r2SCAN run on trigonal AuIrCa6 (No. 163) finished: elastic constant C11 = 37.5 GPa, elastic constant C12 = 17.0 GPa, elastic constant C13 = 16.6 GPa, elastic constant C33 = 42.8 GPa, elastic constant C44 = 12.4 GPa, elastic constant C15 = -1.3 GPa
r2SCAN run on monoclinic AuNb2Ta8 (No. 12) finished: elastic constant C44 = 66.5 GPa, elastic constant C55 = 57.1 GPa, elastic constant C66 = 64.2 GPa, elastic constant C15 = 3.3 GPa, elastic constant C25 = 0.8 GPa, elastic constant C35 = -0.1 GPa
r2SCAN+rVV10 and r2SCAN run on trigonal S (No. 154) finished: elastic constant C11 = 20.1 GPa, elastic constant C12 = 6.5 GPa, elastic constant C13 = 6.1 GPa, elastic constant C33 = 141 GPa, elastic constant C44 = 7.5 GPa, elastic constant C14 = -3.5 GPa
r2SCAN+rVV10 run on monoclinic Ba2SiSe2S2 (No. 11) finished: elastic constant C11 = 54.9 GPa, elastic constant C12 = 10.9 GPa, elastic constant C13 = 25.4 GPa, elastic constant C22 = 67.4 GPa, elastic constant C23 = 19.4 GPa, elastic constant C33 = 67.0 GPa
r2SCAN run on Gd3(BO3)2F3 (C2/c) finished: elastic constant C44 = 67.9 GPa, elastic constant C55 = 53.2 GPa, elastic constant C66 = 51.5 GPa, elastic constant C15 = -6.3 GPa, elastic constant C25 = -0.2 GPa, elastic constant C35 = -1.3 GPa
r2SCAN run on tetragonal Pd6VSc (No. 123) finished: elastic constant C11 = 236 GPa, elastic constant C12 = 140 GPa, elastic constant C13 = 138 GPa, elastic constant C33 = 234 GPa, elastic constant C44 = 100 GPa, elastic constant C66 = 104 GPa
r2SCAN+rVV10 run on La4ZrAs5 (I4) finished: elastic constant C16 = -22.7 GPa
r2SCAN+rVV10 run on monoclinic TiFeTe3 (No. 11) finished: elastic constant C46 = -5.6 GPa
r2SCAN run on TmPdGa2 (Cmcm) finished: elastic constant C11 = 195 GPa, elastic constant C12 = 69.3 GPa, elastic constant C13 = 100 GPa, elastic constant C22 = 197 GPa, elastic constant C23 = 66.0 GPa, elastic constant C33 = 155 GPa
r2SCAN run on hexagonal Ru3DyB2 (No. 191) finished: elastic constant C11 = 379 GPa, elastic constant C12 = 192 GPa, elastic constant C13 = 147 GPa, elastic constant C33 = 419 GPa, elastic constant C44 = 122 GPa
r2SCAN run on orthorhombic InLa2SbO7 (No. 74) finished: elastic constant C11 = 261 GPa, elastic constant C12 = 106 GPa, elastic constant C13 = 112 GPa, elastic constant C22 = 286 GPa, elastic constant C23 = 120 GPa, elastic constant C33 = 255 GPa
r2SCAN run on tetragonal AgPtPd2B (No. 123) finished: elastic constant C11 = 288 GPa, elastic constant C12 = 100 GPa, elastic constant C13 = 110 GPa, elastic constant C33 = 363 GPa, elastic constant C44 = 38.2 GPa, elastic constant C66 = 28.9 GPa